First-principles data

Task: estimate the r²SCAN result for orthorhombic K4BaSi3O9 in Ama2, #40 (remark: signs depend on the cell's orientation).
Answer: ionic contribution to the electro-optic coefficient r33 0.67 pm/V, ionic contribution to the electro-optic coefficient r13 -0.48 pm/V, ionic contribution to the electro-optic coefficient r23 -0.52 pm/V, ionic contribution to the electro-optic coefficient r51 -0.32 pm/V and ionic contribution to the electro-optic coefficient r42 -0.36 pm/V

Q: What does r²SCAN give for Sn3PS4F3 in R3 (remark: signs depend on the cell's orientation)?
A: The ionic contribution to the electro-optic coefficient r51 is -5.74 pm/V, the ionic contribution to the electro-optic coefficient r13 is -2.48 pm/V, the ionic contribution to the electro-optic coefficient r11 is 2.21 pm/V, the ionic contribution to the electro-optic coefficient r22 is -2.44 pm/V, the ionic contribution to the electro-optic coefficient r33 is -2.54 pm/V and the ionic contribution to the electro-optic coefficient r41 is 0.82 pm/V.

Q: What does r2SCAN and r2SCAN+rVV10 give for monoclinic Mg2CdTe3 in Cc, #9 (remark: signs depend on the cell's orientation)?
A: The ionic contribution to the electro-optic coefficient r33 is 0.45 pm/V, the ionic contribution to the electro-optic coefficient r21 is 0.27 pm/V, the ionic contribution to the electro-optic coefficient r62 is 0.20 pm/V, the ionic contribution to the electro-optic coefficient r11 is -0.16 pm/V, the ionic contribution to the electro-optic coefficient r23 is -0.16 pm/V and the ionic contribution to the electro-optic coefficient r42 is -0.15 pm/V.